lithium silver oxide (LiAg3O2) (space group Ibam)
functional: GW (G₀W₀@r2SCAN)
computed minimum direct band gap: 1.82 eV
quasiparticle weight at the valence band maximum: 0.73
quasi-particle pole strength at the conduction band bottom: 0.75
computed band gap in the presence of spin-orbit coupling: 1.81 eV
computed lowest direct bandgap including spin-orbit interaction: 1.81 eV

SrZnSO5 (space group C2/c)
functional: DFT-r2SCAN
frequency of the lowest Γ-point optical mode (negative values denote imaginary frequencies): -268.6 cm-1